Calculated properties

Rb2Rh(NO3)5·H2O in #2 | r2SCAN shifted to the HSE06 gap | refractive index for 589 nm light polarised at an angle of 42° to the b-axis 1.68 | refractive index for 589 nm light polarised at an angle of 53° to the b-axis 1.69 | refractive index n for 589 nm light polarised at 16° to the c axis 1.78
MgPdAgAl in #216 | r²SCAN | absorption cross section per unit volume of a small sphere in water from 400 to 700 nm 30 μm²/μm³ | absorption cross section per unit volume of a small sphere in water from 700 to 1350 nm 0.98 μm²/μm³
CaTi(BO3)2 in #148 | HSE06 | calculated bandgap 4.97 eV
SnAsS3 in #12 | vdW-DF-cx | electron band mass 0.22 m₀